First-principles data

Task: estimate the r²SCAN result for double perovskite Ba2MgWO6 (space group Fm-3m, no. 225).
Answer: highest phonon at Γ with LO-TO splitting 811 cm⁻¹